Computed values

formula & symmetry & theory & Fermi-level density of states [per eV per atom] \\
\hline
trigonal Br8Cu2MnRb3 & P-3m1 & r2SCAN+U+rVV10 & 0.32 \\
trigonal BiNi8Sc3 & P3m1 & r2SCAN & 0.65 \\
rhombohedral B6Ba7O18Sc & R-3 & r2SCAN & 0.37 \\
Ag5Zn6Ga & Immm & r2SCAN & 0.23 \\
monoclinic B10Er3Ni19 & C2/m & r2SCAN & 0.51 \\
orthorhombic AuPt3Y4 & Pmm2 & r2SCAN & 0.65 \\
BaSr9Ca2 & P4/mmm & r2SCAN & 0.78 \\
cubic NbOZr3 & Pm-3m & r2SCAN & 0.54 \\
orthorhombic La3PdSi2 & Pnma & r2SCAN & 0.45 \\
cubic CoFe2Ti & F-43m & r2SCAN & 0.47 \\
hexagonal As4CaMn6 & P-6m2 & r2SCAN & 0.098 \\
orthorhombic AlMnY & Pnma & r2SCAN & 0.33 \\